DFT results

Within r2SCAN, Fe3MnNb2 (space group No. 166) is found to have an E_above_hull of 44 meV atom⁻¹, a cohesive energy (E_coh) of 5.04 eV/atom, an electronic density of states at the Fermi level N(E_F) of 0.78 per eV per atom, a γ_band of 11.04 mJ/(mol K²) and a crystallographic density D_x of 8.23 g/cm^3. Within r2SCAN, AlScTiZr (space group No. 129) is found to have an E_above_hull of 72 meV atom⁻¹, a cohesive energy (E_coh) of 4.73 eV/atom, an electronic density of states at the Fermi level N(E_F) of 0.74 per eV per atom, a γ_band of 6.92 mJ/(mol K²) and a crystallographic density D_x of 4.45 g/cm^3. Hf2Ir3Mg (space group No. 123) was studied in r2SCAN, where its E_above_hull equals 70 meV atom⁻¹, its cohesive energy (E_coh) equals 6.85 eV/atom, its electronic density of states at the Fermi level N(E_F) equals 0.36 per eV per atom, its γ_band equals 5.10 mJ/(mol K²), its crystallographic density D_x equals 15.94 g/cm^3 and its ΔH_f (incl. SOC) equals -0.879 eV/atom. Within PBEsol+DMFT, anti-CdI2-type Ti2O (space group P-3m1) (+1% uniaxial strain along [1-100]) is found to have a Sommerfeld constant of 3.006 mJ/(mol K²). CoRh5 (space group P4/mmm) was studied in r2SCAN, where its E_above_hull equals 28 meV atom⁻¹, its cohesive energy (E_coh) equals 5.30 eV/atom, its electronic density of states at the Fermi level N(E_F) equals 1.15 per eV per atom, its γ_band equals 16.32 mJ/(mol K²) and its crystallographic density D_x equals 11.89 g/cm^3. Within r2SCAN, K3MoO7P (space group No. 12) is found to have a vibrational entropy at 50 K of 30 J/(mol K), a vibrational entropy at 100 K of 92 J/(mol K), a vibrational entropy at 200 K of 202 J/(mol K), a vibrational entropy at 298 K of 283 J/(mol K), a vibrational entropy at 600 K of 458 J/(mol K) and a vibrational entropy at 1000 K of 601 J/(mol K). Ga2RuY (space group No. 11) was studied in r2SCAN, where its E_above_hull equals 18 meV atom⁻¹, its cohesive energy (E_coh) equals 4.65 eV/atom, its electronic density of states at the Fermi level N(E_F) equals 0.48 per eV per atom, its γ_band equals 4.52 mJ/(mol K²) and its crystallographic density D_x equals 7.59 g/cm^3. Al5Sc3 (space group No. 63) was studied in r2SCAN, where its E_above_hull equals 53 meV atom⁻¹, its cohesive energy (E_coh) equals 4.22 eV/atom, its electronic density of states at the Fermi level N(E_F) equals 0.51 per eV per atom, its γ_band equals 9.60 mJ/(mol K²) and its crystallographic density D_x equals 3.00 g/cm^3. Pd3Rh3Ta2 (space group No. 47) was studied in r2SCAN, where its E_above_hull equals 23 meV atom⁻¹, its cohesive energy (E_coh) equals 6.11 eV/atom, its electronic density of states at the Fermi level N(E_F) equals 0.46 per eV per atom, its γ_band equals 8.64 mJ/(mol K²), its crystallographic density D_x equals 13.88 g/cm^3 and its ΔH_f (incl. SOC) equals -0.544 eV/atom. CoNi8Y3 (space group No. 166) was studied in r2SCAN, where its E_above_hull equals 31 meV atom⁻¹, its cohesive energy (E_coh) equals 4.82 eV/atom, its electronic density of states at the Fermi level N(E_F) equals 0.93 per eV per atom, its γ_band equals 26.2 mJ/(mol K²) and its crystallographic density D_x equals 7.77 g/cm^3. Zn2Zr3 (space group No. 12) was studied in r2SCAN, where its E_above_hull equals 54 meV atom⁻¹, its cohesive energy (E_coh) equals 4.21 eV/atom, its electronic density of states at the Fermi level N(E_F) equals 0.61 per eV per atom, its γ_band equals 7.20 mJ/(mol K²) and its crystallographic density D_x equals 6.88 g/cm^3. Experiment gives Zn2Zr3 (P42/mnm) a density of 6.62 g/cm³ (single crystal, X-ray density). Within r2SCAN+rVV10, amorphous (In0.6Al0.4)2O3 (remark: a learned potential made the glass) is found to have a vibrational contribution to the entropy at room temperature of 2.29 k_B per atom and a zero-point energy of 72.3 meV atom⁻¹. Au3BaSr (space group No. 63) was studied in r2SCAN, where its E_above_hull equals 6 meV atom⁻¹, its cohesive energy (E_coh) equals 3.64 eV/atom, its electronic density of states at the Fermi level N(E_F) equals 0.41 per eV per atom, its γ_band equals 4.85 mJ/(mol K²), its crystallographic density D_x equals 9.35 g/cm^3 and its ΔH_f (incl. SOC) equals -0.804 eV/atom. Within r2SCAN+rVV10, As3La8PTe4 (space group No. 166) is found to have an E_above_hull of 1 meV atom⁻¹, a cohesive energy (E_coh) of 5.44 eV/atom, an electronic density of states at the Fermi level N(E_F) of 0.43 per eV per atom, a γ_band of 16.3 mJ/(mol K²), a crystallographic density D_x of 6.23 g/cm^3 and a ΔH_f (incl. SOC) of -1.905 eV/atom. Within r2SCAN+rVV10, amorphous tin zinc gallium oxide (Sn0.71Zn0.22Ga0.07O1.745) (remark: a learned potential made the glass) is found to have a vibrational contribution to the entropy at room temperature of 2.43 k_B per atom and a zero-point energy of 67.2 meV atom⁻¹. Within PET-MAD, harmonic, on a structure that the potential relaxed and DFT didn't, Si3W (space group No. 51) is found to have an upper-to-lower edge frequency ratio of the lowest phonon band gap (machine-learning potential, 1 if no gap) of 1, an E_ZP (ML potential) of 54.5 meV atom⁻¹ and a harmonic lattice entropy at 298 K from ML force field phonons of 83.6 J/(mol K). Y2IrAs (space group Amm2) was studied in r2SCAN, where its E_above_hull equals 115 meV atom⁻¹, its cohesive energy (E_coh) equals 5.78 eV/atom, its electronic density of states at the Fermi level N(E_F) equals 0.26 per eV per atom, its γ_band equals 2.44 mJ/(mol K²), its crystallographic density D_x equals 8.42 g/cm^3 and its ΔH_f (incl. SOC) equals -1.208 eV/atom. Ca2P2Sr (space group No. 164) was studied in r2SCAN, where its softest optical mode frequency at q = 0 (negative if unstable) equals 107.3 1/cm, its average linear CTE at room temperature equals 12.45 ppm/°C, its Grüneisen coefficient at a temperature of 300 K equals 1.185, its C_p at room temperature equals 117.95 J/(mol K) and its third-law entropy at 298.15 K equals 160.90 J/(mol K). Ga5O12Sc3 (space group No. 230) was studied in PBEsol, harmonic, where its top-to-bottom frequency ratio of the lowest-lying gap in the PBEsol phonon spectrum (1 when there is no gap) equals 1.02, its zero-point vibrational energy calculated with PBEsol equals 67.7 meV atom⁻¹ and its PBEsol vibrational entropy S_vib at 298 K equals 370 J/(mol K). Within r2SCAN, Rh3CuGa4 (space group I4/mmm) is found to have an E_above_hull of 63 meV atom⁻¹, a cohesive energy (E_coh) of 4.48 eV/atom, an electronic density of states at the Fermi level N(E_F) of 0.29 per eV per atom, a γ_band of 5.44 mJ/(mol K²) and a crystallographic density D_x of 9.94 g/cm^3. NbPtRuTa (space group No. 47) was studied in r2SCAN, where its E_above_hull equals 80 meV atom⁻¹, its cohesive energy (E_coh) equals 7.08 eV/atom, its electronic density of states at the Fermi level N(E_F) equals 0.76 per eV per atom, its γ_band equals 7.20 mJ/(mol K²), its crystallographic density D_x equals 14.87 g/cm^3 and its ΔH_f (incl. SOC) equals -0.492 eV/atom. Within r2SCAN, GeS3Sc6Si2 (space group No. 12) is found to have an E_above_hull of 74 meV atom⁻¹, a cohesive energy (E_coh) of 5.31 eV/atom, an electronic density of states at the Fermi level N(E_F) of 0.23 per eV per atom, a γ_band of 6.6 mJ/(mol K²) and a crystallographic density D_x of 3.55 g/cm^3. Within PBEsol+DMFT at 600 K with a fixed double counting, In5Ni3Tm2 (space group No. 36) (remark: 4f levels left out) is found to have a magnetic-ion share of the DMFT DOS at the gap edge where that share is smaller (0 if gapless or if a wide band sets the gap) of 0.00 % and an electronic heat capacity coefficient by DMFT of 13.7 mJ/(mol K²). Within r2SCAN, InIrPtZr (space group No. 119) is found to have an E_above_hull of 59 meV atom⁻¹, a cohesive energy (E_coh) of 6.03 eV/atom, an electronic density of states at the Fermi level N(E_F) of 0.11 per eV per atom, a γ_band of 1.00 mJ/(mol K²), a crystallographic density D_x of 14.21 g/cm^3 and a ΔH_f (incl. SOC) of -0.783 eV/atom. Within r2SCAN, P2Rh8Y (space group No. 12) is found to have an E_above_hull of 65 meV atom⁻¹, a cohesive energy (E_coh) of 5.59 eV/atom, an electronic density of states at the Fermi level N(E_F) of 0.67 per eV per atom, a γ_band of 17.5 mJ/(mol K²) and a crystallographic density D_x of 9.96 g/cm^3. Within r2SCAN, AlLa2Pt3Sn4 (space group No. 115) is found to have an E_above_hull of 103 meV atom⁻¹, a cohesive energy (E_coh) of 5.04 eV/atom, an electronic density of states at the Fermi level N(E_F) of 0.35 per eV per atom, a γ_band of 8.3 mJ/(mol K²), a crystallographic density D_x of 9.92 g/cm^3 and a ΔH_f (incl. SOC) of -0.870 eV/atom. Hf6IrTe2 (space group No. 189) was studied in r2SCAN, where its E_above_hull equals 41 meV atom⁻¹, its cohesive energy (E_coh) equals 6.15 eV/atom, its electronic density of states at the Fermi level N(E_F) equals 0.51 per eV per atom, its γ_band equals 10.89 mJ/(mol K²), its crystallographic density D_x equals 13.35 g/cm^3 and its ΔH_f (incl. SOC) equals -0.617 eV/atom. Within r2SCAN, Ag4TeSe5 (space group I4/m) is found to have a vibrational entropy at 50 K of 88 J/(mol K), a vibrational entropy at 100 K of 210 J/(mol K), a vibrational entropy at 200 K of 366 J/(mol K), a vibrational entropy at 298 K of 462 J/(mol K), a vibrational entropy at 600 K of 635 J/(mol K) and a vibrational entropy at 1000 K of 762 J/(mol K). S5SiY5 (space group No. 12) was studied in r2SCAN, where its E_above_hull equals 0.0 meV atom⁻¹, its cohesive energy (E_coh) equals 5.77 eV/atom, its electronic density of states at the Fermi level N(E_F) equals 0.19 per eV per atom, its γ_band equals 4.8 mJ/(mol K²) and its crystallographic density D_x equals 3.99 g/cm^3. Within r2SCAN, BaO5Ti2 (space group No. 62) is found to have an isochoric molar heat capacity at 50 K of 24.8 J/(mol K), an isochoric molar heat capacity at 100 K of 64.8 J/(mol K), an isochoric molar heat capacity at 200 K of 122.4 J/(mol K), an isochoric molar heat capacity at 298 K of 152.0 J/(mol K), an isochoric molar heat capacity at 600 K of 184.0 J/(mol K) and an isochoric molar heat capacity at 1000 K of 193.6 J/(mol K). Within r2SCAN+rVV10, amorphous Hf-Ta-Zr-O (cation ratio Hf:Ta:Zr = 76:17:7) (remark: a learned potential made the glass) is found to have a vibrational contribution to the entropy at room temperature of 2.42 k_B per atom and a zero-point energy of 68.7 meV atom⁻¹. Sc2Zn2Al (space group Immm) was studied in r2SCAN, where its E_above_hull equals 82 meV atom⁻¹, its cohesive energy (E_coh) equals 3.29 eV/atom, its electronic density of states at the Fermi level N(E_F) equals 0.86 per eV per atom, its γ_band equals 10.15 mJ/(mol K²) and its crystallographic density D_x equals 4.44 g/cm^3.